First-principles data

Q: What does r2SCAN give for Rh2PtZn3 (space group P-3m1)?
A: The shortest Rh–Zn distance is 2.57 angstrom and the shortest Pt–Zn distance is 2.60 angstrom.

Q: What does r2SCAN+rVV10 give for CsKS3 (space group Cmc2_1)?
A: The first-neighbor distance r(S–S) is 2.09 angstrom, the shortest K–S distance is 3.16 angstrom and the shortest Cs–S distance is 3.41 angstrom.

Q: What does r2SCAN+rVV10 give for K2Na2P2S6 (space group C2/m)?
A: The shortest P–S distance is 2.03 angstrom, the shortest Na–S distance is 2.89 angstrom and the shortest K–S distance is 3.15 angstrom.

Q: What does r2SCAN give for Ti6Zn2CN (space group Fm-3m)?
A: The shortest Ti–N distance is 2.05 angstrom, the shortest Ti–C distance is 2.06 angstrom and the shortest Ti–Zn distance is 2.91 angstrom.

Task: estimate the r2SCAN result for CaAgSe2 (space group P4/mmm).
Answer: shortest Ag–Se distance 2.86 angstrom and shortest Ca–Se distance 2.86 angstrom

Task: estimate the r2SCAN+rVV10 result for C18H17NO4 (space group P-1).
Answer: shortest C–H distance 1.08 angstrom, shortest C–O distance 1.21 angstrom, first-neighbor distance r(C–C) 1.35 angstrom and shortest C–N distance 1.36 angstrom

Q: What does r2SCAN give for La2Ir3CuSb4 (space group P-4m2)?
A: The shortest Ir–Sb distance is 2.61 angstrom, the shortest Cu–Sb distance is 2.66 angstrom and the shortest La–Ir distance is 3.42 angstrom.

Q: What does r2SCAN give for NdAgAs2 (space group P4/nmm)?
A: The shortest Ag–As distance is 2.76 angstrom, the first-neighbor distance r(As–As) is 2.85 angstrom and the shortest Nd–As distance is 3.03 angstrom.

Task: estimate the r2SCAN+rVV10 result for TlGdMnS3 (space group Cmcm).
Answer: shortest Mn–S distance 2.35 angstrom, shortest Gd–S distance 2.76 angstrom and shortest Tl–S distance 3.26 angstrom

Task: estimate the r2SCAN+rVV10 result for K3La2PaSe6 (space group C2/m).
Answer: shortest Pa–Se distance 2.93 angstrom, shortest La–Se distance 3.02 angstrom and shortest K–Se distance 3.28 angstrom

Task: estimate the r2SCAN result for SrLaIn2 (space group P4/mmm).
Answer: shortest La–In distance 3.47 angstrom and shortest Sr–In distance 3.47 angstrom

Q: What does r2SCAN give for NaAg2EuF8 (space group I422)?
A: The shortest Ag–F distance is 2.10 angstrom, the shortest Eu–F distance is 2.33 angstrom and the shortest Na–F distance is 2.42 angstrom.

Q: What does r2SCAN+U give for CsLi2CeCl6 (space group R-3)?
A: The shortest Li–Cl distance is 2.55 angstrom, the shortest Ce–Cl distance is 2.76 angstrom and the shortest Cs–Cl distance is 3.49 angstrom.

Q: What does r2SCAN give for Ag2Bi2S3Cl2 (space group P-1)?
A: The shortest Ag–S distance is 2.46 angstrom, the shortest Bi–S distance is 2.60 angstrom and the shortest Ag–Cl distance is 2.89 angstrom.

Task: estimate the r2SCAN result for La5Sn2Si (space group Pbam).
Answer: shortest La–Si distance 2.98 angstrom and shortest La–Sn distance 3.35 angstrom

Q: What does r2SCAN give for La2MnTiS6 (space group P21/c)?
A: The shortest Ti–S distance is 2.41 angstrom, the shortest Mn–S distance is 2.48 angstrom and the shortest La–S distance is 2.86 angstrom.

Task: estimate the r2SCAN+U result for La3PuO6 (space group R-3).
Answer: shortest Pu–O distance 2.35 angstrom and shortest La–O distance 2.38 angstrom

Task: estimate the r2SCAN result for La2Pd2GeBi (space group P-6m2).
Answer: shortest Pd–Bi distance 2.62 angstrom, shortest Pd–Ge distance 2.62 angstrom and shortest La–Ge distance 3.27 angstrom

Task: estimate the r2SCAN result for LaNb2O6Cl (space group Pnma).
Answer: shortest Nb–O distance 1.77 angstrom, shortest La–O distance 2.32 angstrom and shortest Nb–Cl distance 2.86 angstrom

Task: estimate the r2SCAN result for SrPd4Ge12 (space group Im-3).
Answer: first-neighbor distance r(Ge–Ge) 2.50 angstrom, shortest Pd–Ge distance 2.51 angstrom and shortest Sr–Ge distance 3.36 angstrom

Task: estimate the r2SCAN result for Li3Ni3Sn2 (space group R3m).
Answer: shortest Ni–Sn distance 2.53 angstrom, shortest Li–Ni distance 2.55 angstrom and first-neighbor distance r(Li–Li) 2.60 angstrom

Task: estimate the r2SCAN+U+rVV10 result for CsYCoBr6 (space group C2).
Answer: shortest Co–Br distance 2.62 angstrom, shortest Y–Br distance 2.79 angstrom and shortest Cs–Br distance 3.56 angstrom

Task: estimate the r2SCAN result for SnBiP2 (space group R-3m).
Answer: shortest Sn–P distance 2.79 angstrom and shortest Bi–P distance 2.90 angstrom

Task: estimate the r2SCAN result for MoGa (space group P4/nmm).
Answer: first-neighbor distance r(Mo–Mo) 2.67 angstrom and first-neighbor distance r(Ga–Ga) 2.69 angstrom